r2SCAN+U gives Rb2GaPuBr6 [P21/c] a conventional cell volume (20 atoms) of 748.2 Å³.

Stillinger-Weber (force field) predicts that Zn5S4Se [Imm2, No. 44] has a cell volume (20 atoms) of 410.2 Å³.

DFT (LDA) predicts that HfSnS4 [P-3m1, No. 164] has a volume of the conventional unit cell (6 atoms) of 127.1 Å³.

PET-OMat-S (machine-learned potential) gives HfAu2 [P6/mmm] a unit-cell volume (Z = 1) of 55.62 Å³ and a volume per atom of 18.54 Å³.

HSE06+D3 predicts that Hg2PI [Pnma] has a volume of the unit cell (Z = 4) of 495.5 Å³ and a volume per atom of 30.97 Å³.

DFT-PBEsol predicts that A15 Mo3Sn [Pm-3n, No. 223] has a cell volume of 129.8 Å³ and a number of formula units Z of 2.

SevenNet-l3i5 (machine-learned potential) gives TiNbGe2Si2 [C2, No. 5] a unit cell volume of 184.4 Å³ and a number of formula units Z of 2.

DFT-r2SCAN gives Na3Sr2NbO6 [Fddd, No. 70] a unit cell volume (96 atoms) of 1357 Å³.

rMS-RPBEl predicts that Ti2Mo2Cu [I4/mmm, No. 139] has a unit cell volume (10 atoms) of 152.6 Å³ and a volume per atom of 15.26 Å³.

MACE-MPA-0 (machine-learned potential) gives Hf2ZrO6 [P-3m1, No. 164] a cell volume V of 99.60 Å³, a number of formula units Z of 1 and a volume per atom of 11.07 Å³.

WC gives Zn2Hg4SSe5 [P3m1, No. 156] a volume of the conventional unit cell of 313.9 Å³ and a number of atoms in the cell of 12.

GFN1-xTB (tight binding) predicts that Sn2Ge5Si [P3m1, No. 156] has a unit cell volume (8 atoms) of 206.9 Å³ and a volume per atom of 25.86 Å³.